According to r2SCAN meta-GGA, Sr2Sb2O2S3 (P2/c) has a unit cell volume (Z = 2) of 402.5 Å³ and a volume per atom of 22.36 Å³. According to r2SCAN meta-GGA, MoO (molybdenum(II) oxide) (P-1) has a unit cell volume (Z = 40) of 962.4 Å³. At the r2SCAN meta-GGA level, Ba3Sc4O9 (P63/m) shows a unit cell volume (Z = 4) of 933.1 Å³. At the N12 level, In5N2PSbAs (Cm) shows a unit cell volume (20 atoms) of 450.2 Å³.